DFT results

Crystal; Space group; Theory; Result
Mn2Zn5Ga; Pbam; r2SCAN+rVV10; "unit cell volume (Z = 2) 218.0 Å³; volume per atom 13.62 Å³"
Hf8N7H; Fm-3m; r2SCAN meta-GGA; "unit cell volume 739.8 Å³; number of formula units Z 4; volume per atom 11.56 Å³"